## magnesium gold bismuth telluride (MgAuBiTe3) [P21/m, No. 11], (110)-oriented surface, slab thickness = 7.8 Å
DFT (r2SCAN) results
surface energy: 0.1 J m-2

## strontium calcium oxide (SrCaO2) [I41/amd, No. 141]
evGW@r2SCAN results
calculated E_g: 6.4 eV

## titanium tantalum carbide (TiTaC2) [R-3m, No. 166], neutral Ti monovacancy, Ti-rich
DFT (r2SCAN) results
formation enthalpy: 6.3 eV

## BiCe2SbTe2 [P-4m2, No. 115]
r2SCAN+rVV10 results
E_f: -1.4 eV/atom

## C16H18CuO10 [P-1]
r2SCAN+rVV10 results
single-crystal elastic constant C45: 6.9 GPa
single-crystal elastic constant C46: -6.7 GPa
single-crystal elastic constant C56: -2.3 GPa

## Mn-Rh-Ga compound MnRh2Ga4 [P4/mmm, No. 123]
PBEsol+DMFT results
highest long-lived on-site d-electron moment in the paramagnetic (PM) phase: 2.288 μ_B
maximum short-time (τ = 0) d-shell moment: 2.840 μ_B

## L10 CoNi [P4/mmm]
DFT (r2SCAN) results
rms vibrational amplitude of cobalt in the c direction at 298 K: 0.059 Å
square root of the mean-square displacement (MSD) of Co along an axis normal to c at 298 K: 0.068 Å
rms vibrational amplitude of nickel in the c direction at 298 K: 0.067 Å
square root of the mean-square displacement (MSD) of Ni along an axis normal to c at 298 K: 0.066 Å

## CaCoOSe [P63mc, No. 186]
r2SCAN+rVV10 results
incompressibility: 73 GPa

## barium strontium ruthenium oxide (Ba3SrRu2O9) [P-3m1, No. 164]
DFT (r2SCAN) results
incompressibility: 108 GPa

## yttrium scandium selenide (YScSe3) [R3, No. 146], at a temperature of 300 K
r2SCAN+rVV10 results
Λ_median of heat-carrying phonons: 55 nm
median velocity of the phonons responsible for heat conduction: 2.4 km/s
median lifetime of heat-carrying phonons: 20 ps

## Au5Zn2Al3 [P-1]
DFT (r2SCAN) results
ρλ figure of merit along the worst transport axis: 18.5 ×10⁻¹⁶ Ω m²

## Ca2MnNi4As3 [P-4m2]
DFT (r2SCAN) results
average Bader volume of Ca: 12.8 Å³
average Bader volume of Mn: 13.6 Å³
average Bader volume of Ni: 14.5 Å³
average Bader volume of As: 20.7 Å³

## Ba-Au-In compound Ba3Au2In7 [R-3m, No. 166]
DFT (r2SCAN) results
mean Bader charge on barium atoms: 1.16 e
mean Bader charge on gold atoms: -0.94 e
mean Bader charge on indium atoms: -0.23 e

## magnesium scandium telluride (MgSc2Te4) [R-3m, No. 166]
r2SCAN+rVV10 results
incompressibility: 34 GPa

## Li(110)/Ni2In3(0001) interface, coincidence cell 3
r2SCAN+rVV10 results
ideal work of separation: 2.01 J m-2
shortest interfacial contact distance: 2.67 Å
Φ(Li) − Φ(Ni2In3): -1.02 eV

## hafnium zirconium silicide (HfZr16Si7) [I422, No. 97]
DFT (r2SCAN) results
shear modulus: 72 GPa
E: 181 GPa